In4SnSe8 [R3m]; r2SCAN+rVV10; density 5.75 g/cm³; energy above competing phases 12 meV/atom; cohesive energy 3.35 eV/atom
ZnCo3Sb4O14 [P63]; r2SCAN+U; density 5.61 g/cm³; energy above competing phases 113 meV/atom
BiMgZnVO6 [P21/m]; r2SCAN; density 5.62 g/cm³; energy above competing phases 23 meV/atom; cohesive energy 4.91 eV/atom
La2PdAl6 [P-3m1]; r2SCAN; density 4.862 g/cm³; mean distance to the nearest neighbour 2.723 Å; lattice constant a 6.057 Å; lattice constant c 5.871 Å; mean distance from the La site to its 18 nearest neighbours 3.458 Å